DFT results

Q: What does r²SCAN give for K2ZnH4 [Pnma]?
A: The number of electrons in occupied 3p states per K atom is 6.0, the occupied K 3p band center relative to the valence band maximum is -12.66 eV, the number of electrons in occupied 3d states per Zn atom is 10, the occupied Zn 3d band center relative to the valence band maximum is -4.96 eV, the number of electrons in occupied 1s states per H atom is 1.6 and the occupied H 1s band center relative to the valence band maximum is -1.32 eV.

Task: estimate the PET-OMAD-S (machine-learned potential) result for BaPdCuGa [R3m] (-1.5% biaxial strain in the (0001) plane).
Answer: total energy per atom referenced to zero strain 4.288 meV atom⁻¹ and average in-plane stress (tensile positive) -1.977 GPa

Task: estimate the GGA-PBEsol result for Sb1 Si1 Ta1 [P4/nmm].
Answer: calculated bandgap energy 0.00 eV

Task: estimate the r²SCAN result for O2 Ru1 [P42/mnm] (applied [110]–[001] shear of +1.5%).
Answer: average nearest-neighbor distance 1.936 Å, shortest O–X distance (X in the first shell) 1.936 Å and longest O bond length in the first coordination shell 1.992 Å

Q: What does r²SCAN give for Co4 Cu1 In1 Se8 [F-43m]?
A: The Cu RMS displacement per axis at 298 K is 0.106 Å, the Co RMS displacement per axis at 298 K is 0.070 Å, the In RMS displacement per axis at 298 K is 0.084 Å and the Se RMS displacement per axis at 298 K is 0.076 Å.

Q: What does r²SCAN give for Fe2 Ga1 Pt1 [F-43m]?
A: The m(Pt) is 0.25 μ_B and the m(Ga) is -0.05 μ_B.

Q: What does r²SCAN give for Y2CrAuC [P4/mmm]?
A: The B_0 is 105 GPa.

Q: What does r²SCAN give for Au3 Ca3 Pt1 [C2/m]?
A: The Bader volume averaged over Ca sites is 14.1 Å3, the Bader volume averaged over Pt sites is 27.1 Å3 and the Bader volume averaged over Au sites is 31.8 Å3.

Task: estimate the r²SCAN+rVV10 result for La4 Rh1 Se1 Te2 [P2/m] (remark: metallic, and in good metals electrons carry most of the heat).
Answer: K/G 2.20, longitudinal elastic wave velocity (v_l) 3.83 km s⁻¹, transverse wave speed c_T 2.04 km s⁻¹, average sound velocity 2.28 km s⁻¹, Θ_D 216 K and theoretical minimum κ_L 0.45 W/mK

Q: What does r²SCAN with HSE06 band edges give for Nd vacancy in Nd(SO4)(OH) [P21/c] (remark: 4f levels left out)?
A: The (-/0) CTL above the VBM is 2.01 eV, the (-/0) CTL below the CBM is 5.38 eV, the (3-/-) CTL above the VBM is 2.71 eV and the (3-/-) CTL below the CBM is 4.68 eV.

Task: estimate the r²SCAN result for TiW [Cmmm].
Answer: N(E_F) 1.05 per eV per atom

Task: estimate the r²SCAN+rVV10 result for Ta-Hf-O glass (cation ratio Ta:Hf = 74:26) (remark: a learned potential made the glass).
Answer: dens. 8.025 g/cm3, Young modulus 106.188 GPa, mean coordination of the cations 5.866, bond length (mean) 2.003 Å and energy of formation ΔE_f -3.188 eV per atom